{"compound": "Hg5Cu", "space_group": "P4/mmm", "method": "DFT-PBEsol", "cell volume (Z = 1) [Å³]": 124.3}
{"compound": "NiMnF6", "space_group": "No. 148", "method": "DFT-HSE06", "cell volume (hexagonal axes) [Å³]": 293.5, "number of formula units Z": 3}